Calculated properties

Within rVV10, Zr3S2Se4 in P3m1 is found to have a conventional cell volume of 225.3 Å³, a number of formula units Z of 1 and a volume per atom of 25.04 Å³.

InTe in C2/m was studied in MACE-MPA-0+D3(BJ) (machine-learned potential), where its volume of the conventional unit cell (24 atoms) equals 827.3 Å³.

Within rev-vdW-DF2, Sn in R-3m is found to have a volume of the conventional unit cell (hexagonal axes) of 264.9 Å³ and a number of atoms in the cell of 9.

LaNiInH₂ in Amm2 was studied in DFT (r2SCAN), where its cell volume V equals 443.7 Å³, its number of atoms in the cell equals 30 and its volume per atom equals 14.79 Å³.

C₃H₅N₃O₄ in Cc was studied in r2SCAN+D3(BJ), where its conventional cell volume (Z = 4) equals 547.7 Å³.

Within DFT (r2SCAN), La₅NiTe₂ in Pbam is found to have a unit cell volume (16 atoms) of 494.7 Å³ and a volume per atom of 30.92 Å³.

SrAu₂F₈ in I422 was studied in DFT (r2SCAN), where its volume of the conventional unit cell equals 363.9 Å³ and its number of atoms in the cell equals 22.

Within DFT (r2SCAN), Na₂Nb₂TeS₃ in R3m is found to have a volume of the unit cell (hexagonal axes) of 468.7 Å³ and a number of formula units Z of 3.